DFT results

With r²SCAN+SOC, we obtain for electrons in Ag5(PO4)F2 [Amm2] (remark: The undoped crystal's own electrons and holes change the coefficient by 10 μV/K or more up to 10¹⁹ per cm³ at 600 K and up to 10¹⁹ at 900 K, and the second set's often at heavier doping and lower temperature too. Those values hang on the gap, and on giving electrons and holes the same relaxation time. r2SCAN usually makes a gap too narrow. HSE06 gives these bands a gap of 1.47 eV) a Seebeck coefficient at 900 K and a carrier concentration of 1e+18 cm⁻³ of -140 uV/K, a Seebeck coefficient at 900 K and a carrier concentration of 1e+19 cm⁻³ of -170 uV/K and a Seebeck coefficient at 900 K and a carrier concentration of 1e+20 cm⁻³ of -154 uV/K.

With r²SCAN+SOC, we obtain for mobile electrons in trigonal MgZnTe<sub>2</sub> [P3m1, No. 156] a Seebeck coefficient at 900 K and a carrier concentration of 1e+18 cm⁻³ of -407 uV/K, a Seebeck coefficient at 900 K and a carrier concentration of 1e+19 cm⁻³ of -220 uV/K and a Seebeck coefficient at 900 K and a carrier concentration of 1e+20 cm⁻³ of -102 uV/K.

Calculations on mobile electrons in tetragonal Ca<sub>4</sub>BiSbO [I4mm, No. 107] with r²SCAN+SOC (remark: The undoped crystal's own electrons and holes change the coefficient by 10 μV/K or more up to 10¹⁸ per cm³ at 900 K, and the second set's often at heavier doping and lower temperature too. Those values hang on the gap, and on giving electrons and holes the same relaxation time. r2SCAN usually makes a gap too narrow. HSE06 gives these bands a gap of 1.09 eV) yield a Seebeck coefficient at 900 K and a carrier concentration of 1e+18 cm⁻³ of -483 uV/K, a Seebeck coefficient at 900 K and a carrier concentration of 1e+19 cm⁻³ of -317 uV/K and a Seebeck coefficient at 900 K and a carrier concentration of 1e+20 cm⁻³ of -153 uV/K.

Calculations on mobile electrons in tetragonal PtAlTaO<sub>6</sub> [P4<sub>2</sub>nm, No. 102] with HSE06+SOC yield a Seebeck coefficient at 900 K and a carrier concentration of 1e+18 cm⁻³ of -650 uV/K, a Seebeck coefficient at 900 K and a carrier concentration of 1e+19 cm⁻³ of -454 uV/K, a Seebeck coefficient at 900 K and a carrier concentration of 1e+20 cm⁻³ of -275 uV/K and a Seebeck coefficient at 900 K and a carrier concentration of 1e+21 cm⁻³ of -153 uV/K.

Calculations on electrons in Y4N2Te2Se [C2/m] with HSE06+SOC yield a Seebeck coefficient at 900 K and a carrier concentration of 1e+18 cm⁻³ of -574 uV/K, a Seebeck coefficient at 900 K and a carrier concentration of 1e+19 cm⁻³ of -469 uV/K, a Seebeck coefficient at 900 K and a carrier concentration of 1e+20 cm⁻³ of -273 uV/K and a Seebeck coefficient at 900 K and a carrier concentration of 1e+21 cm⁻³ of -75 uV/K.

Calculations on mobile electrons in cubic Al<sub>8</sub>SbAs<sub>7</sub> [F-43m, No. 216] with r²SCAN+SOC yield a Seebeck coefficient at 900 K and a carrier concentration of 1e+18 cm⁻³ of -508 uV/K, a Seebeck coefficient at 900 K and a carrier concentration of 1e+19 cm⁻³ of -316 uV/K and a Seebeck coefficient at 900 K and a carrier concentration of 1e+20 cm⁻³ of -168 uV/K.

Calculations on hole transport in orthorhombic ZnAlON [Pca2<sub>1</sub>, No. 29] with HSE06+SOC yield a Seebeck coefficient at 900 K and a carrier concentration of 1e+18 cm⁻³ of 748 uV/K, a Seebeck coefficient at 900 K and a carrier concentration of 1e+19 cm⁻³ of 550 uV/K, a Seebeck coefficient at 900 K and a carrier concentration of 1e+20 cm⁻³ of 354 uV/K and a Seebeck coefficient at 900 K and a carrier concentration of 1e+21 cm⁻³ of 175 uV/K.

Calculations on electrons in Ba3Ga2Ge4O14 [P321] with HSE06+SOC yield a Seebeck coefficient at 900 K and a carrier concentration of 1e+18 cm⁻³ of -510 uV/K, a Seebeck coefficient at 900 K and a carrier concentration of 1e+19 cm⁻³ of -314 uV/K and a Seebeck coefficient at 900 K and a carrier concentration of 1e+20 cm⁻³ of -138 uV/K.

With HSE06+SOC, we obtain for mobile electrons in anticotunnite Li<sub>2</sub>O a Seebeck coefficient at 900 K and a carrier concentration of 1e+18 cm⁻³ of -606 uV/K, a Seebeck coefficient at 900 K and a carrier concentration of 1e+19 cm⁻³ of -409 uV/K, a Seebeck coefficient at 900 K and a carrier concentration of 1e+20 cm⁻³ of -218 uV/K and a Seebeck coefficient at 900 K and a carrier concentration of 1e+21 cm⁻³ of -73 uV/K.

With HSE06+SOC, we obtain for mobile electrons in rhombohedral La<sub>2</sub>CoAlO<sub>6</sub> [R-3, No. 148] a Seebeck coefficient at 900 K and a carrier concentration of 1e+18 cm⁻³ of -752 uV/K, a Seebeck coefficient at 900 K and a carrier concentration of 1e+19 cm⁻³ of -553 uV/K, a Seebeck coefficient at 900 K and a carrier concentration of 1e+20 cm⁻³ of -356 uV/K and a Seebeck coefficient at 900 K and a carrier concentration of 1e+21 cm⁻³ of -168 uV/K.

With HSE06+SOC, we obtain for mobile electrons in rhombohedral BaSrS<sub>2</sub> [R-3m, No. 166] a Seebeck coefficient at 900 K and a carrier concentration of 1e+18 cm⁻³ of -641 uV/K, a Seebeck coefficient at 900 K and a carrier concentration of 1e+19 cm⁻³ of -443 uV/K, a Seebeck coefficient at 900 K and a carrier concentration of 1e+20 cm⁻³ of -250 uV/K and a Seebeck coefficient at 900 K and a carrier concentration of 1e+21 cm⁻³ of -91 uV/K.

Calculations on holes in Ba2SrO3 [Fddd] with r²SCAN+SOC yield a Seebeck coefficient at 900 K and a carrier concentration of 1e+18 cm⁻³ of 814 uV/K, a Seebeck coefficient at 900 K and a carrier concentration of 1e+19 cm⁻³ of 616 uV/K, a Seebeck coefficient at 900 K and a carrier concentration of 1e+20 cm⁻³ of 417 uV/K and a Seebeck coefficient at 900 K and a carrier concentration of 1e+21 cm⁻³ of 220 uV/K.

Calculations on holes in SrTi(AsO4)2 [C2/m] with r²SCAN+SOC yield a Seebeck coefficient at 900 K and a carrier concentration of 1e+18 cm⁻³ of 809 uV/K, a Seebeck coefficient at 900 K and a carrier concentration of 1e+19 cm⁻³ of 610 uV/K, a Seebeck coefficient at 900 K and a carrier concentration of 1e+20 cm⁻³ of 412 uV/K and a Seebeck coefficient at 900 K and a carrier concentration of 1e+21 cm⁻³ of 216 uV/K.

With HSE06+SOC, we obtain for hole transport in orthorhombic BaTeS<sub>2</sub> [Imm2, No. 44] a Seebeck coefficient at 900 K and a carrier concentration of 1e+18 cm⁻³ of 619 uV/K, a Seebeck coefficient at 900 K and a carrier concentration of 1e+19 cm⁻³ of 422 uV/K, a Seebeck coefficient at 900 K and a carrier concentration of 1e+20 cm⁻³ of 236 uV/K and a Seebeck coefficient at 900 K and a carrier concentration of 1e+21 cm⁻³ of 108 uV/K.

With r²SCAN+SOC, we obtain for hole transport in monoclinic Sr<sub>6</sub>TeSe<sub>2</sub>S<sub>3</sub> [C2/m, No. 12] a Seebeck coefficient at 900 K and a carrier concentration of 1e+18 cm⁻³ of 622 uV/K, a Seebeck coefficient at 900 K and a carrier concentration of 1e+19 cm⁻³ of 425 uV/K, a Seebeck coefficient at 900 K and a carrier concentration of 1e+20 cm⁻³ of 233 uV/K and a Seebeck coefficient at 900 K and a carrier concentration of 1e+21 cm⁻³ of 74 uV/K.

Calculations on holes in HoAgTe2 [P-421m] with HSE yield a Seebeck coefficient at 900 K and a carrier concentration of 1e+18 cm⁻³ of 580 uV/K, a Seebeck coefficient at 900 K and a carrier concentration of 1e+19 cm⁻³ of 386 uV/K, a Seebeck coefficient at 900 K and a carrier concentration of 1e+20 cm⁻³ of 221 uV/K and a Seebeck coefficient at 900 K and a carrier concentration of 1e+21 cm⁻³ of 123 uV/K.